Computed values

Within r²SCAN, orthorhombic BiCd2O2(AsO4) (space group Cmc21) is found to have a highest polar longitudinal frequency of 830 cm-1. Within r²SCAN, tetragonal TiTaMoGa (space group P4mm) is found to have an interband ε2 (0.5 eV) of 36, an interband ε2 (0.75 eV) of 41, an interband ε2 (1 eV) of 39, an interband ε2 (1.25 eV) of 33, an interband ε2 (1.5 eV) of 31 and an interband ε2 (2 eV) of 29. Within r²SCAN, orthorhombic Pd4Cu4Au3 (space group Immm) is found to have a unscreened plasma energy of free electrons of 6.19 eV, a least unscreened plasma energy over polarisations of 5.44 eV, a plasmonic quality −ε1/ε2 at 633 nm of 0.60, a sunlight absorbed by an opaque piece of 33 %, a daylight through a 10 nm film of 31 % and a width of hyperbolic range of 0.00 eV. Within r²SCAN, monoclinic Nb2Cr2C3 (space group C2/m) is found to have a shear modulus of 152 GPa and a Young's modulus of 373 GPa.